| Formula | Symmetry | System | experiment | Functional | Remark | E_vac − E_CBM [eV] |
|---|---|---|---|---|---|---|
| Cr1 Mn1 O6 Y2 | No. 14 | (010) surface, terminated by 2 O, with Y, pattern: 2 of 2 that end so beneath, from the bulk band edges | - | r2SCAN+U | - | 4.06 |
| Br4 Cl2 Te1 Tl2 | No. 12 | (110) surface, 11.9 Å thick layer | - | mTASK | - | 3.33 |
| H3 K1 Li2 O3 | No. 11 | (100) surface, H-terminated, with O beneath, from the bulk band edges | - | r2SCAN+rVV10 | - | -0.55 |
| 3R-CuAlO2 | - | (01-18) surface, O-terminated, with CuAl beneath, from the bulk band edges | - | r2SCAN meta-GGA | - | 2.76 |
| F6 In1 La1 | No. 225 | (210) surface, F-terminated, with F and LaInF2 beneath, from the bulk band edges | - | r2SCAN meta-GGA | - | 2.60 |
| SiO2 | P-1 | (001) surface, ending in O over Si, from the bulk band edges | SiO2 (amorphous): surface electron affinity 0.9 eV (298 K) | r2SCAN meta-GGA | - | 4.05 |
| O5 Sc2 Sr3 Te1 | No. 123 | (001) surface, terminated by a half layer of Te, with Sr beneath, from the bulk band edges | - | r2SCAN meta-GGA | - | 3.22 |
| Cd1 Mg2 Se5 Zn2 | No. 160 | (11-20) surface, 6.2 Å thick layer | - | DFT (PBEsol) | - | 3.71 |
| Mn3 O10 Sr4 | No. 64 | (010) surface, O-terminated, with Sr and Mn beneath, from the bulk band edges | - | r2SCAN+U | - | 1.73 |
| As4 Ca3 Ga2 | No. 58 | (100) surface, terminated by a half layer of Ca, with Ga beneath, from the bulk band edges | - | HSE06 hybrid DFT | - | 2.85 |
| Mg3 O8 V2 | No. 64 | (130) surface, terminated by O (out of MgO2), with MgO (out of MgVO), a half layer of O, V (out of MgVO), O, MgO (out of MgO2) and O beneath, from the bulk band edges | - | r2SCAN meta-GGA | - | 4.96 |
| As2 O6 Sr1 | No. 193 | (10-11) surface, 7.9 Å thick layer | - | DFT (PBEsol) | - | 4.01 |
| KNaGdTaO5 | P4/nmm | (100) surface, 8.5 Å film | - | HSE06 hybrid DFT | - | 0.93 |
| KTlO | C2/m | (31-1) surface, ending in KTlO over KTlO, from the bulk band edges | - | r2SCAN meta-GGA | - | 1.90 |
| hexagonal K2GeF6 | No. 186 | (11-20) surface, terminated by 2 F, with K2GeF2 beneath, from the bulk band edges | - | r2SCAN meta-GGA | - | 1.98 |
| Be2 Mg1 N2 | No. 164 | (0001) surface, Be-terminated, with N beneath, from the bulk band edges | - | HSE06 hybrid DFT | - | -0.36 |
| beta-MgMoO4 | - | (001) surface, terminated by O (out of MgO), with Mo beneath, from the bulk band edges | - | HSE06 hybrid DFT | - | 4.06 |
| rutile GeO2 | P42/mnm | (100) surface, ending in O over Ge, from the bulk band edges | - | HSE06 hybrid DFT | - | 5.83 |
| Cs3 In1 P2 | No. 2 | (110) surface, Cs-terminated, with Cs and 2 Cs beneath, from the bulk band edges | - | HSE06 hybrid DFT | - | 0.61 |
| Al2 As2 In1 N1 | No. 156 | (11-20) surface, 7.7 Å thick layer | - | r2SCAN meta-GGA | - | 4.32 |
| MgZn5O6 | C2/m | (100) surface, 12.8 Å film | - | EV93 | - | 3.16 |
| O4 Rh1 V1 | No. 63 | (112) surface, terminated by a half layer of O, with a half layer of O and O beneath, from the bulk band edges | - | HSE06 hybrid DFT | - | 5.90 |
| LiNbO2 | R3m | (11-20) surface, 8.7 Å film | - | HISS+SOC | - | 2.38 |
| Sb2 Se3 | - | substitutional S on the Se site (S_Se) (site 1 of 2) in a sheet, site fraction 1/18 | - | DFT (PBEsol) | doubtful: the result may have an error that comes from the set-up or the analysis | 3.94 |